Task: estimate the the Wannier-Mott model (on r2SCAN's masses and permittivity) result for CsSnSbTe3 (P2_1/m, #11) (remark: by the Wannier-Mott model).
Answer: calculated binding energy of the exciton that the optical gap counts 0.03 eV